DFT-r2SCAN predicts that BaZr(BO3)2 (R-3c) (at 300 K) has a κ_ph of 1.9 W/(m K), an isotope-pure lattice thermal conductivity (LTC) of 2.0 W/(m K), a lattice thermal conductivity at a grain size of 100 nm of 1.7 W/(m K), a lattice thermal diffusivity of 0.93 mm²/s, a constant-volume heat capacity of 2.07 MJ/(m³ K) and a heat-capacity-weighted anharmonic phonon linewidth as a percentage of frequency of 3.9.